{"compound": "MgBe2P2", "space_group": "P-3m1", "method": "r2SCAN+rVV10", "volume [Å³/atom]": 14}
{"compound": "LiNp2Cl11", "space_group": "Ibam", "method": "r2SCAN+rVV10", "formation energy [eV/atom]": -1.8}
{"compound": "Tl2PuBr2Cl4", "space_group": "C2/m", "method": "r2SCAN+rVV10", "site moments (Pu) [μB]": 3.87, "site moments (Br) [μB]": -0.03}
{"compound": "La5Ru2Au", "space_group": "I4/mcm", "method": "r2SCAN", "resistivity times mean free path along worst axis [×10⁻¹⁶ Ω m²]": 27.5}
{"compound": "orthorhombic LaScO3(001) grown on cubic RuAl(110)", "method": "r2SCAN+rVV10", "remark": "this method missed its lab check", "electronic permittivity of the film along the normal": 4.73}
{"compound": "La2Ir4Ge3Si", "space_group": "P-4m2", "method": "r2SCAN", "remark": "metallic, and in good metals electrons carry most of the heat", "bulk over shear modulus": 2.84, "longitudinal sound speed [km/s]": 4.56, "transverse sound speed [km/s]": 2.23, "mean sound speed [km/s]": 2.50, "Debye temperature [K]": 282, "minimum lattice thermal conductivity [W/(m K)]": 0.72}
{"compound": "TaCuAu2", "space_group": "P4mm", "method": "r2SCAN", "interband ε2 (3 eV)": 12, "interband ε2 (5 eV)": 7.3}
{"compound": "Pb3In2Cl8", "space_group": "C2/m", "method": "r2SCAN+rVV10", "formation energy [eV/atom]": -1.2}
{"compound": "C13H14Cl2N2Pb", "space_group": "P2_1/m", "method": "r2SCAN+rVV10", "elastic constant (C11) [GPa]": 22.0, "elastic constant (C12) [GPa]": 8.4, "elastic constant (C13) [GPa]": 9.1, "elastic constant (C22) [GPa]": 46.6, "elastic constant (C23) [GPa]": 7.3, "elastic constant (C33) [GPa]": 25.3}
{"compound": "a-Si2Tm2O7 on a 4H-SiC substrate", "method": "r2SCAN with hybrid band edges", "remark": "a learned potential made the glass; 4f levels left out", "hole barrier [eV]": 2.638}
{"compound": "CaBe13", "space_group": "Fm-3c", "system": "(100) slab, terminated by half a layer of Ca, with 2 Be beneath", "method": "r2SCAN", "work function [eV]": 3.4}
{"compound": "Ta2RhB2", "space_group": "P4/mbm", "method": "r2SCAN", "interband ε2 (3 eV)": 20, "interband ε2 (5 eV)": 13}
{"compound": "La4AsTe3", "space_group": "Cmmm", "method": "r2SCAN+rVV10", "remark": "metallic, and in good metals electrons carry most of the heat", "bulk over shear modulus": 1.94, "longitudinal sound speed [km/s]": 4.03, "transverse sound speed [km/s]": 2.23, "mean sound speed [km/s]": 2.49, "Debye temperature [K]": 231, "minimum lattice thermal conductivity [W/(m K)]": 0.46}
{"compound": "PtH2Br2", "space_group": "Cmmm", "method": "rVV10", "lowest optical phonon at the zone centre (negative if imaginary) [cm⁻¹]": 87.51}
{"compound": "Ti2MnCu", "space_group": "Fm-3m", "method": "r2SCAN", "unscreened plasma energy of free electrons [eV]": 4.37, "lowest plasmon [eV]": 8.61, "plasmonic quality −ε1/ε2 at 633 nm": 0.07, "sunlight absorbed by an opaque piece [%]": 41, "daylight through a 10 nm film [%]": 23, "mean interband ε2 from 800 to 2500 nm": 39}
{"compound": "MoRu2Co", "space_group": "P4/mmm", "system": "on the lattice of TaRu2Co", "method": "TM", "calculated band gap [eV]": 0.0}